Calculated properties

Compound  Symmetry  Case  Method  Remark  Result
rhombohedral Ba3V2Se8 (barium vanadium selenide)  R-3m, #166  conduction electrons  r2SCAN+SOC  The undoped crystal's own electrons and holes change the coefficient by 10 μV/K or more up to 10¹⁹ per cm³ at 900 K, and the second set's often at heavier doping and lower temperature too. Those values, of which some even have their sign reversed, hang on the gap, and on giving electrons and holes the same relaxation time. r2SCAN usually makes a gap too narrow. HSE06 gives these bands a gap of 1.50 eV  Seebeck coefficient at 300 K (doping 1e+18 per cm³) -692 μV/K; Seebeck coefficient at 300 K (doping 1e+19 per cm³) -494 μV/K; Seebeck coefficient at 300 K (doping 1e+20 per cm³) -296 μV/K; Seebeck coefficient at 300 K (doping 1e+21 per cm³) -103 μV/K
tetragonal Ag2CdSiTe4  I-4, #82  -  DFT-HSE06  -  computed band gap 1.48 eV